DFT results

With G0W0+BSE, we obtain for trigonal K₂AgRhH₆ (P3̄m1) a refractive index at 589 nm with excitons of 1.964.
Calculations on tetragonal LiCd₂AlO₄ (I4̄2m) (constrained to the LiZn₂AlO₄ lattice) with HSE06+BSE yield a refractive index at 589 nm with excitons of 2.099.
Experiment gives unstrained Mg2SiO4 (forsterite) a refractive index of 1.67 (at 589 nm, single value for birefringent crystal). Calculations on spinel magnesium orthosilicate ((110) biaxial strain, ε = +1%) with HSE06+BSE yield a refractive index at 589 nm with excitons of 1.746.
Calculations on NaYOsH6 (F-43m) (at 12 GPa) with HSE06+BSE yield a refractive index at 589 nm with excitons of 2.477.
Calculations on MgCdS2 (R3m) (+0.75% biaxial strain in the (0001) plane) with HSE06+BSE yield a refractive index at 589 nm with excitons of 2.487.
With HSE06+BSE, we obtain for cubic K₂RbIrH₆ (Fm3̄m) a refractive index at 589 nm with excitons of 2.014.
Calculations on cubic Rb₂PdH₆ (Fm3̄m) (P = 3 GPa) with HSE06+BSE yield a refractive index at 589 nm with excitons of 2.030.
Calculations on Mg5ZnO6 (P4/mmm) (at 3 GPa) with HSE06+BSE yield a refractive index at 589 nm with excitons of 1.899.
In experiments on unstrained YAlO3 (Pnma), the refractive index is 1.96. With HSE06+BSE, we obtain for YAlO3 (Pnma) (+1.2% uniaxial strain along [100]) a refractive index at 589 nm with excitons of 2.031.
With HSE06+BSE, we obtain for cubic NaCdIrH₆ (F4̄3m) (P = 5 GPa) a refractive index at 589 nm with excitons of 2.423.
Calculations on monoclinic Sr₂CdO₂Br₂ (C2/m) with HSE06+BSE yield a refractive index at 589 nm with excitons of 2.099.